First-principles data

monoclinic VNi$_{4}$Ir (space group C2/m)
functional: r2SCAN meta-GGA
energy above hull: 60 meV/atom
cohesive energy: 5.23 eV/atom
states at Fermi level: 0.86 per eV per atom
unenhanced Sommerfeld coefficient: 12.24 mJ/(mol K²)
density: 11.55 g/cm³
formation energy with spin-orbit coupling: -0.168 eV/atom

tetragonal CrCo$_{3}$ (space group I4/mmm)
functional: r2SCAN meta-GGA
energy above hull: 173 meV/atom
cohesive energy: 4.24 eV/atom
states at Fermi level: 0.93 per eV per atom
unenhanced Sommerfeld coefficient: 8.72 mJ/(mol K²)
density: 8.53 g/cm³

tetragonal SrZn$_{2}$SnGe (space group I4mm)
functional: r2SCAN meta-GGA
energy above hull: 33 meV/atom
cohesive energy: 2.75 eV/atom
states at Fermi level: 0.21 per eV per atom
unenhanced Sommerfeld coefficient: 2.45 mJ/(mol K²)
density: 6.05 g/cm³
formation energy with spin-orbit coupling: -0.378 eV/atom

monoclinic YSc$_{2}$HfAs$_{4}$ (space group P2/m)
functional: r2SCAN meta-GGA
energy above hull: 21 meV/atom
cohesive energy: 5.28 eV/atom
states at Fermi level: 0.22 per eV per atom
unenhanced Sommerfeld coefficient: 4.16 mJ/(mol K²)
density: 6.44 g/cm³
formation energy with spin-orbit coupling: -1.530 eV/atom

rhombohedral Fe$_{3}$AlC (space group R-3m)
functional: r2SCAN meta-GGA
energy above hull: 114 meV/atom
cohesive energy: 5.07 eV/atom
states at Fermi level: 0.64 per eV per atom
unenhanced Sommerfeld coefficient: 7.55 mJ/(mol K²)
density: 6.18 g/cm³

tetragonal Pt$_{9}$ZnSb$_{2}$ (space group P4/mmm)
functional: r2SCAN meta-GGA
energy above hull: 51 meV/atom
cohesive energy: 5.07 eV/atom
states at Fermi level: 0.38 per eV per atom
unenhanced Sommerfeld coefficient: 10.7 mJ/(mol K²)
density: 17.86 g/cm³
formation energy with spin-orbit coupling: -0.221 eV/atom

rhombohedral BaIr$_{2}$Zn (space group R3m)
functional: r2SCAN meta-GGA
energy above hull: 28 meV/atom
cohesive energy: 4.77 eV/atom
states at Fermi level: 0.56 per eV per atom
unenhanced Sommerfeld coefficient: 5.32 mJ/(mol K²)
density: 10.34 g/cm³
formation energy with spin-orbit coupling: -0.332 eV/atom

monoclinic Sr$_{2}$LaRhO$_{6}$ (space group P2$_{1}$/c)
functional: r2SCAN meta-GGA
energy above hull: 47 meV/atom
cohesive energy: 5.45 eV/atom
states at Fermi level: 0.34 per eV per atom
unenhanced Sommerfeld coefficient: 8.1 mJ/(mol K²)
density: 5.83 g/cm³

monoclinic Ag2Pt2US6 (space group C2/m, #12)
functional: r2SCAN meta-GGA
energy above hull: 116 meV/atom
cohesive energy: 4.30 eV/atom
states at Fermi level: 0.06 per eV per atom
unenhanced Sommerfeld coefficient: 1.4 mJ/(mol K²)
density: 7.51 g/cm³
formation energy with spin-orbit coupling: -0.641 eV/atom

hexagonal Sc$_{2}$MnZn$_{3}$ (space group P6$_{3}$/mmc)
functional: r2SCAN meta-GGA
energy above hull: 6 meV/atom
cohesive energy: 2.96 eV/atom
states at Fermi level: 0.67 per eV per atom
unenhanced Sommerfeld coefficient: 9.42 mJ/(mol K²)
density: 5.61 g/cm³

monoclinic Y$_{4}$NiRh (space group C2/c)
functional: r2SCAN meta-GGA
energy above hull: 68 meV/atom
cohesive energy: 4.83 eV/atom
states at Fermi level: 0.93 per eV per atom
unenhanced Sommerfeld coefficient: 13.08 mJ/(mol K²)
density: 5.74 g/cm³

monoclinic WCoPt$_{6}$ (space group C2/m)
functional: r2SCAN meta-GGA
energy above hull: 15 meV/atom
cohesive energy: 6.06 eV/atom
states at Fermi level: 0.62 per eV per atom
unenhanced Sommerfeld coefficient: 11.68 mJ/(mol K²)
density: 19.71 g/cm³
formation energy with spin-orbit coupling: -0.192 eV/atom